Calculated properties

formula	space group	theory	spin moment of Mn [μB]	measured
MnPd	Pm-3m	revTPSS	3.79	MnPd (P4/mmm): ordered moment 4.4 μB (for Mn, neutron diffraction)